Within r2SCAN meta-GGA, tetragonal Fe2Cu4InGa in No. 123 (remark: another spin order may be lower) is found to have a net moment of 5.71 μB/formula unit.

monoclinic PtSi15O32 in No. 5 was studied in r2SCAN0, where its magnetic moment equals 0.00 μB per formula unit.

Within r2SCAN meta-GGA, orthorhombic TaVCoPt in No. 47 is found to have a net magnetic moment of 0.00 μB per formula unit.

hexagonal Rb2Re3N6H in No. 193 was studied in r2SCAN+rVV10, where its magnetic moment equals 0.00 μB per formula unit.